Q: What does PET-OMat-S (machine-learned potential) give for Ca1 Ge1 Ir2 Si1 in I4mm, no. 107 (under biaxial strain of -1% in the (100) plane)?
A: The lowest zone-center optical phonon frequency (negative if imaginary) is 122.4 cm^-1.

Q: What does GGA-PBEsol give for C1 Ga3 N3 Sn1 in Pm, no. 6?
A: The lowest zone-center optical phonon frequency (negative if imaginary) is 108.1 cm^-1.

Q: What does r²SCAN give for Br1 Cd3 I2 P1 in Pm, no. 6 (+1.5% [010] uniaxial strain, lateral dimensions fixed)?
A: The lowest zone-center optical phonon frequency (negative if imaginary) is 24.05 cm^-1, the relative permittivity ε_r (electronic contribution, averaged over directions) is 4.811 and the isotropically averaged refractive index n(λ → ∞) is 2.193.

Q: What does PET-OMAD-S (machine-learned potential) give for Ag3 Na1 Se4 Zr1 in P-43m, no. 215?
A: The lowest zone-center optical phonon frequency (negative if imaginary) is 37.15 cm^-1.

Task: estimate the GGA-PBEsol result for InAl3Sb4 in Pmm2.
Answer: lowest zone-center optical phonon frequency (negative if imaginary) 43.56 cm^-1, average lattice thermal conductivity at 300 K 15.25 W m⁻¹ K⁻¹ and average κ_L at 300 K (isotopically pure) 15.38 W m⁻¹ K⁻¹

Q: What does Tersoff (force field) give for Ge3 Si5 in R3m, no. 160 (+0.8% [0001] uniaxial strain)?
A: The lowest zone-center optical phonon frequency (negative if imaginary) is 79.59 cm^-1.

Task: estimate the GGA-PBEsol result for Ba2 La1 Nb1 O6 in C2/m, no. 12 (+2% [010] uniaxial strain, lateral dimensions fixed).
Answer: lowest zone-center optical phonon frequency (negative if imaginary) 50.79 cm^-1, relative permittivity ε_r (electronic contribution, averaged over directions) 4.921 and isotropically averaged refractive index n(λ → ∞) 2.218

Q: What does SevenNet-0 (machine-learned potential) give for C1 Ge2 Pb2 Ta1 in I-4m2, no. 119?
A: The lowest zone-center optical phonon frequency (negative if imaginary) is -53.69 cm^-1.

Task: estimate the MACE-MPA-0 (machine-learned potential) result for Ge3 Si6 Sn1 in I-4m2, no. 119.
Answer: lowest zone-center optical phonon frequency (negative if imaginary) 65.08 cm^-1

Task: estimate the GGA-PBEsol result for As2 La3 S1 in P-3m1, no. 164.
Answer: lowest zone-center optical phonon frequency (negative if imaginary) 81.41 cm^-1, phonon-limited in-plane resistivity ρ_ab at 300 K 24.54 μΩ·cm, ρ_c (phonon-limited, 300 K) 26.36 μΩ·cm, electron-phonon interaction constant lambda 0.238 and electronic mean free path at T = 300 K 10.09 nm

Task: estimate the r²SCAN result for B1 Ca1 Ni3 in P4mm, no. 99.
Answer: lowest zone-center optical phonon frequency (negative if imaginary) 170.5 cm^-1

Q: What does GGA-PBEsol give for Be5 Pt1 in F-43m, no. 216 (+1.12% [001]/[110] shear strain)?
A: The lowest zone-center optical phonon frequency (negative if imaginary) is 276.7 cm^-1.